AMSET (r2SCAN's bands fitted to HSE06's, with spin-orbit coupling) run on wurtzite aluminum antimonide, temperature: 300, bands: hse06, carriers: holes, doping: 19 finished: Seebeck coefficient with 10¹⁹ holes per cm³ at 300 K by AMSET = 201 μV/K, peak power factor with holes at 300 K by AMSET = 22.1 μW/(cm K²), peak power factor with holes at 300 K by AMSET along the best axis = 22.0 μW/(cm K²), ratio of the best axis's peak power factor with holes at 300 K by AMSET to the worst axis's at that doping = 1.0, peak figure of merit with holes at 300 K for an assumed lattice = 0.30
AMSET without the carriers' screening of phonons (r2SCAN's bands fitted to HSE06's, with spin-orbit coupling) run on half-Heusler ScPdBi [F-43m], temperature: 300, bands: hse06, carriers: holes, doping: 19 finished: Seebeck coefficient with 10¹⁹ holes per cm³ at 300 K by AMSET = 250 μV/K, peak power factor with holes at 300 K by AMSET = 47.4 μW/(cm K²), peak power factor with holes at 300 K by AMSET along the best axis = 47.4 μW/(cm K²), ratio of the best axis's peak power factor with holes at 300 K by AMSET to the worst axis's at that doping = 1.0, peak figure of merit with holes at 300 K for an assumed lattice = 0.82